Q: What does GGA-PBEsol give for MgZnPbVO6 in #146?
A: The unit cell volume (hexagonal axes) is 342.0 Å³, the number of atoms in the cell is 30 and the volume per atom is 11.40 Å³.

Q: What does MACE-MPA-0 (machine-learned potential) give for ordered La2In0.5Ga0.5N in #187?
A: The conventional cell volume is 196.5 Å³ and the number of atoms in the cell is 8.

Task: estimate the r²SCAN result for W2B3 in #44.
Answer: volume of the conventional unit cell 96.97 Å³ and number of formula units Z 2

Q: What does GGA-PBEsol give for L12 NbZn3 in #221?
A: The unit cell volume is 58.45 Å³ and the number of atoms in the cell is 4.

Q: What does GGA-PBE give for Ti2GaN in P63/mmc?
A: The unit cell volume (Z = 2) is 104.9 Å³.

Task: estimate the SevenNet-0 (machine-learned potential) result for InBiO2 in R-3m.
Answer: volume of the conventional unit cell (hexagonal axes) 209.5 Å³ and number of formula units Z 3

Task: estimate the r2SCAN+rVV10 result for Tl2SiF6 in P63mc.
Answer: cell volume (Z = 2) 276.5 Å³ and volume per atom 15.36 Å³

Task: estimate the PET-OMAD-S (machine-learned potential) result for ScAlV2O8 in #119.
Answer: unit cell volume (24 atoms) 260.5 Å³

Q: What does r²SCAN give for NaYHg2O4 in #166?
A: The unit cell volume (hexagonal axes, Z = 3) is 411.4 Å³ and the volume per atom is 17.14 Å³.

Q: What does GGA-PBEsol give for Li2SiO3 in #36?
A: The unit cell volume (Z = 4) is 235.8 Å³.

Task: estimate the r2SCAN+U+rVV10 result for CoIrCl6 in P1.
Answer: cell volume V 177.7 Å³, number of atoms in the cell 8 and volume per atom 22.21 Å³

Task: estimate the r²SCAN result for NaTl2InF6 in Fm-3m.
Answer: volume of the unit cell 647.2 Å³, number of formula units Z 4 and volume per atom 16.18 Å³

Q: What does r²SCAN give for Li5Sr4Mn2N8 in #5?
A: The unit cell volume is 479.9 Å³ and the number of atoms in the cell is 38.

Task: estimate the GGA-PBEsol result for Sr2WReO6 in #225.
Answer: unit cell volume 493.5 Å³ and number of formula units Z 4

Q: What does r²SCAN give for L12 Pt3Sn?
A: The unit cell volume is 65.22 Å³, the number of atoms in the cell is 4 and the volume per atom is 16.31 Å³.

Q: What does GGA-PBEsol give for Hg2STe in P3m1?
A: The cell volume (4 atoms) is 119.9 Å³.

Q: What does r²SCAN give for FePt3 in #65?
A: The conventional cell volume (8 atoms) is 117.8 Å³.

Task: estimate the vdW-DF-cx result for ordered Cu5Al0.5In0.5 in #189.
Answer: conventional cell volume (12 atoms) 146.8 Å³

Task: estimate the GGA-PBEsol result for Nb3B4 in Immm.
Answer: unit cell volume (Z = 2) 144.1 Å³ and volume per atom 10.29 Å³

Task: estimate the PET-MAD-S 1.6 (machine-learned potential) result for RbLiTiF6 in P312.
Answer: volume of the unit cell (Z = 1) 142.4 Å³

Q: What does r²SCAN give for PtRh3 in #65?
A: The unit cell volume (Z = 2) is 113.3 Å³.

Task: estimate the r²SCAN result for Ba2CuO3 in #71.
Answer: cell volume 204.2 Å³ and number of atoms in the cell 12

Q: What does PET-OMat-S (machine-learned potential) give for V4Pd5Pt3 in C2?
A: The unit cell volume is 349.0 Å³ and the number of formula units Z is 2.

Q: What does HSE give for PtRh4 in I4/m?
A: The volume of the unit cell is 138.1 Å³, the number of formula units Z is 2 and the volume per atom is 13.81 Å³.

Task: estimate the MACE-MPA-0 (machine-learned potential) result for Hf2Ag2ZnF14 in #12.
Answer: unit cell volume 570.5 Å³ and number of atoms in the cell 38

Task: estimate the GGA-PBE result for HfZrCN in #123.
Answer: unit cell volume 49.38 Å³ and number of atoms in the cell 4

Task: estimate the DFT-LDA result for ordered Sn0.3Ge0.4Si0.3 in #8.
Answer: volume of the conventional unit cell 486.0 Å³, number of atoms in the cell 20 and volume per atom 24.30 Å³

Q: What does optB86b-vdW give for (XeF2)(N2O4) in P-1?
A: The conventional cell volume (9 atoms) is 144.6 Å³ and the volume per atom is 16.07 Å³.

Task: estimate the GGA-PBE result for InAl2GaO6 in #146.
Answer: unit-cell volume (hexagonal axes) 303.4 Å³ and number of formula units Z 3

Task: estimate the MACE-MPA-0 (machine-learned potential) result for CaBi2O6 in #162.
Answer: cell volume V 138.6 Å³, number of atoms in the cell 9 and volume per atom 15.40 Å³

Q: What does GGA-PBEsol give for Ni2CuZn in #12?
A: The unit cell volume is 89.00 Å³, the number of atoms in the cell is 8 and the volume per atom is 11.13 Å³.

Task: estimate the PET-MAD-S 1.6 (machine-learned potential) result for ordered Ge0.5Sn0.5O2 in #14.
Answer: cell volume (12 atoms) 127.6 Å³